Computed values

formula  space group  case  functional  remark  result
CoFePaH₆  P6̄m2, hexagonal  -  DFT-HSE06  -  computed Eg 0.00 eV
Ti₄SrBa₃O₁₂  I4mm, tetragonal  neutral Ti vacancy, at the Ti-rich extreme  DFT-r2SCAN  -  defect formation energy 13.68 eV
Mo₂Ca₃O₇  Cc, monoclinic  -  r2SCAN+U and HSE06  -  elastic constant C46 -3.5 GPa
Ni₂LuO₄  Fd3̄m, cubic  -  DFT-r2SCAN  -  cell volume per atom 11.2 A^3/atom
1L-SnSe₂ on a Mg(101̄0) electrode  -  -  r2SCAN+rVV10  the sheet didn't stay whole  work per unit area to rigidly separate the interface 7.579 J/m²; interlayer distance -0.447 Å; WF of the contact 3.716 eV; sheet-induced vacuum level shift 0.966 eV
alpha-quartz GeO2  P3121  interstitial Ge, in the growth that favours it most  r2SCAN with HSE06 band edges  further charges may be stable  E_form (EF at midgap) 1.33 eV
InZnPtZr  F4̄3m, cubic  -  DFT-r2SCAN  -  density of states at the Fermi level 0.36 per eV per atom
CdY₂Ge₂  P4/mbm, tetragonal  -  HSE06 + spin-orbit coupling  -  σaa/τ at zero doping and T = 300 K 160 ×10¹⁸ per Ω m s; σaa/τ at zero doping and T = 600 K 160 ×10¹⁸ per Ω m s; σaa/τ at zero doping and T = 900 K 160 ×10¹⁸ per Ω m s; intrinsic σ/τ along c at room temperature 240 ×10¹⁸ per Ω m s; intrinsic σ/τ along c at 600 K 230 ×10¹⁸ per Ω m s; intrinsic σ/τ along c at 900 K 230 ×10¹⁸ per Ω m s
Zn₂MgTe₃  Cc, monoclinic  Li atom occupying a Zn lattice site, 4a (0.0, 0.25, 0.5)  DFT-HSE06  -  (0/-) level relative to the valence band maximum 0.08 eV; (0/-) level's depth below the conduction band minimum 2.51 eV
AlRh₂Si₂  P3̄m1, trigonal  -  MACE-MPA-0 (machine-learned potential)  -  cell volume per atom 14.8 A^3/atom
MgTl₂LiCl₅  Cmc2₁, orthorhombic  -  r2SCAN+rVV10  -  computed Eg (direct) 3.52 eV; computed SOC-corrected band gap 2.85 eV
AgPd₅Te  P4/mmm, tetragonal  -  DFT-HSE06  -  density of states within about 0.2 eV of the Fermi energy 0.323 states/eV per atom; Voigt–Reuss–Hill shear modulus 43.33 GPa; Hill Young's modulus EH 117.5 GPa; C11 171.2 GPa; C12 113.6 GPa; C13 117.3 GPa
Zr4AuAlN2  P-6m2  -  DFT-r2SCAN  -  absorption cross section per unit volume of a small sphere in water from 400 to 700 nm 16 μm²/μm³; absorption cross section per unit volume of a small sphere in water from 700 to 1350 nm 4.6 μm²/μm³
BaNa₄Br₆  Cmcm, orthorhombic  -  r2SCAN+rVV10  -  nearest-neighbour Na–Br distance 2.86 Å; nearest-neighbour Ba–Br distance 3.19 Å
Al₄Y₄O₁₁  Pm, monoclinic  -  DFT-r2SCAN  -  elastic constant C11 373 GPa; elastic constant C12 131 GPa; elastic constant C13 122 GPa; elastic constant C22 298 GPa; elastic constant C23 119 GPa; elastic constant C33 301 GPa
MnDy₂BaO₅  Pnma, orthorhombic  -  r2SCAN+U  4f levels left out; 4f moments left out  hydrostatic pressure coefficient of the energy gap -28.2 meV/GPa; computed dE_g/d ln V 3.78 eV; computed derivative of the smallest direct gap with respect to ln V 3.82 eV; fractional change in magnetic moment per fractional change in volume 0.04; incompressibility K 134 GPa
Al₀.₅Si₀.₅O₀.₇N₀.₇ on top of GaN  -  -  DFT-r2SCAN  a learned potential made the glass  density of the dielectric 2.60 g/cm³; insulator ε∞ 3.02
TlK₂Te₂  Ibam, orthorhombic  -  r2SCAN+rVV10  -  R at λ = 450 nm 25 %; R at λ = 550 nm 20 %; R at λ = 633 nm 27 %; R at λ = 650 nm 26 %
Sn₃AgCa₂  Cm, monoclinic  -  DFT-r2SCAN  -  elastic constant C44 15.5 GPa; elastic constant C55 18.4 GPa; elastic constant C66 12.8 GPa; elastic constant C15 -0.6 GPa; elastic constant C25 15.7 GPa; elastic constant C35 -1.3 GPa
Rb2HgSe2  Ibam  -  r2SCAN+rVV10  -  Vzz at the Rb nucleus 2.86 ×10²¹ V/m²; (Vxx − Vyy)/Vzz at the Rb site 0.84; magnitude of the Rb quadrupole coupling constant 9.22 MHz; Rb NQR frequency ν_NQR (highest line) 5.13 MHz; Vzz at the Se nucleus -22.0 ×10²¹ V/m²; (Vxx − Vyy)/Vzz at the Se site 0.02
Pd₃La₃Se₄(310) slab  I4̄3d, cubic  -  DFT-r2SCAN  -  surface energy σ 0.51 J/m²
GeS(100) [Pnma] on AlInP₂(100) [P4̄m2] [zincblende (110)]  -  -  r2SCAN+rVV10 with HSE06 band edges  -  valence band offset (GeS relative to AlInP₂) 0.49 eV; conduction band offset (GeS relative to AlInP₂) -0.01 eV
InCd₂AgBa₃  Cmcm, orthorhombic  -  DFT-r2SCAN  -  density ρ 5.79 g/cm³; energy relative to competing phases 39 meV/atom; cohesive energy 2.30 eV per atom; total DOS at the Fermi energy 0.66 per eV per atom
Au₂NaSb₂  C2/m, monoclinic  -  r2SCAN+rVV10  -  real relative permittivity (n² − k²) at 633 nm 6.1; imaginary part of the dielectric function at 633 nm 17